RhZr4Sc (C2/m) was studied in r²SCAN, where its bare Drude plasma energy equals 2.70 eV, its minimum unscreened plasma energy over polarizations equals 2.42 eV, its lowest volume plasmon energy Ep equals 9.41 eV, its −Re(ε)/Im(ε) at a wavelength of 633 nm equals 0.15, its percentage of solar radiation absorbed by an opaque slab equals 39 % and its T_lum (film thickness 10 nm) equals 20 %.
Ga2ZnGeO6 (R3) (temperature: 300, bands: hse06, carriers: electrons, doping: 19) was studied in AMSET (r²SCAN's bands fitted to HSE06's, with spin-orbit coupling), where its μn at 300 K from AMSET equals 276 cm²/Vs, its μe (AMSET, 300 K, second-best axis) equals 279 cm²/Vs, its fraction of electron scattering due to polar phonons in the pure crystal at 300 K equals 90 %, its 1/τ_POP (electrons, pure crystal, 300 K) equals 21.6 per ps, its electron mobility at n = 10¹⁹ cm⁻³ and 300 K (AMSET) equals 189 cm²/Vs and its n-type electrical conductivity from AMSET at a carrier density of 10¹⁹ cm⁻³ and T = 300 K equals 302 S/cm.